Formula, Symmetry, Method, Remark, Result, experimental value
TiWRh6 intermetallic, P4/mmm, r²SCAN, -, energy above hull 0.0 meV/atom; cohesive energy 6.16 eV/atom; states at Fermi level 0.47 per eV per atom; unenhanced Sommerfeld coefficient 8.88 mJ/(mol K²); density 12.6 g/cm³; formation energy with spin-orbit coupling -0.494 eV/atom, -
Th2U2N7, Fd-3m, r²SCAN, -, energy above hull 24 meV/atom; cohesive energy 6.77 eV/atom; states at Fermi level 0.57 per eV per atom; unenhanced Sommerfeld coefficient 14.9 mJ/(mol K²); density 10.51 g/cm³; formation energy with spin-orbit coupling -1.701 eV/atom, -
MnPS, P21/c, r²SCAN, -, energy above hull 248 meV/atom; cohesive energy 3.69 eV/atom; states at Fermi level 0.13 per eV per atom; unenhanced Sommerfeld coefficient 0.96 mJ/(mol K²); density 4.37 g/cm³, -
Mn4CoGaN2 (manganese cobalt gallium nitride), P-6m2, r²SCAN, -, energy above hull 148 meV/atom; cohesive energy 4.07 eV/atom; states at Fermi level 0.44 per eV per atom; unenhanced Sommerfeld coefficient 8.32 mJ/(mol K²); density 6.85 g/cm³, -
Ta2Co3Ge (tantalum cobalt germanide), P63/mmc, r²SCAN, -, energy above hull 77 meV/atom; cohesive energy 5.89 eV/atom; states at Fermi level 0.89 per eV per atom; unenhanced Sommerfeld coefficient 12.60 mJ/(mol K²); density 13.07 g/cm³; formation energy with spin-orbit coupling -0.233 eV/atom, -
HoPtSi (holmium platinum silicide), Pnma, r²SCAN, 4f levels left out, energy above hull 8 meV/atom; states at Fermi level 0.40 per eV per atom; unenhanced Sommerfeld coefficient 2.85 mJ/(mol K²); density 11.74 g/cm³; formation energy with spin-orbit coupling -1.288 eV/atom, -
LiU2PuS4, P2/m, r²SCAN, -, energy above hull 38 meV/atom; cohesive energy 5.28 eV/atom; states at Fermi level 0.40 per eV per atom; unenhanced Sommerfeld coefficient 7.60 mJ/(mol K²); density 8.16 g/cm³; formation energy with spin-orbit coupling -1.808 eV/atom, -
La3Au2Zn4 intermetallic, C2/m, r²SCAN, -, energy above hull 13 meV/atom; cohesive energy 3.33 eV/atom; states at Fermi level 0.71 per eV per atom; unenhanced Sommerfeld coefficient 15.12 mJ/(mol K²); density 8.57 g/cm³; formation energy with spin-orbit coupling -0.621 eV/atom, -
Ca2RhSi3, Fmmm, r²SCAN, -, energy above hull 77 meV/atom; cohesive energy 4.61 eV/atom; states at Fermi level 0.52 per eV per atom; unenhanced Sommerfeld coefficient 7.44 mJ/(mol K²); density 3.57 g/cm³, -
PdTl2 intermetallic, I4/mcm, r²SCAN, -, energy above hull 5 meV/atom; cohesive energy 2.92 eV/atom; states at Fermi level 0.40 per eV per atom; unenhanced Sommerfeld coefficient 2.85 mJ/(mol K²); density 12.65 g/cm³; formation energy with spin-orbit coupling -0.168 eV/atom, -
LaZn11Al intermetallic, C2/m, r²SCAN, -, energy above hull 42 meV/atom; cohesive energy 2.04 eV/atom; states at Fermi level 0.22 per eV per atom; unenhanced Sommerfeld coefficient 6.9 mJ/(mol K²); density 7.11 g/cm³, -
RhZn3Ga intermetallic, P213, r²SCAN, -, energy above hull 37 meV/atom; cohesive energy 2.86 eV/atom; states at Fermi level 0.21 per eV per atom; unenhanced Sommerfeld coefficient 2.50 mJ/(mol K²); density 8.60 g/cm³, -
austenite (Fe), -, r²SCAN, -, energy above hull 102 meV/atom; cohesive energy 4.56 eV/atom; states at Fermi level 0.76 per eV per atom; unenhanced Sommerfeld coefficient 1.80 mJ/(mol K²); density 7.64 g/cm³, "cohesive energy = 95.2 kcal/mol, or 4.13 eV per atom (γ, standard sublimation enthalpy), density = 7.65 g/cm³ (γ, fcc, high-temperature phase); Fe (phase not stated): Sommerfeld coefficient = 5 mJ/(mol K²) (1 to 20 K)"
CsRbReS4 (cesium rubidium rhenium sulfide), P21/m, r2SCAN+rVV10, -, energy above hull 14 meV/atom; cohesive energy 4.09 eV/atom; states at Fermi level 0.49 per eV per atom; unenhanced Sommerfeld coefficient 8.05 mJ/(mol K²); density 4.12 g/cm³; formation energy with spin-orbit coupling -0.954 eV/atom, -
La4Ir2I3 (lanthanum iridium iodide), P-3m1, r2SCAN+rVV10, -, energy above hull 39 meV/atom; cohesive energy 5.33 eV/atom; states at Fermi level 0.59 per eV per atom; unenhanced Sommerfeld coefficient 12.60 mJ/(mol K²); density 7.36 g/cm³; formation energy with spin-orbit coupling -1.250 eV/atom, -
Pd6GaSb (palladium gallium antimonide), P4/mmm, r²SCAN, -, energy above hull 26 meV/atom; cohesive energy 4.19 eV/atom; states at Fermi level 0.26 per eV per atom; unenhanced Sommerfeld coefficient 4.96 mJ/(mol K²); density 11.18 g/cm³; formation energy with spin-orbit coupling -0.438 eV/atom, -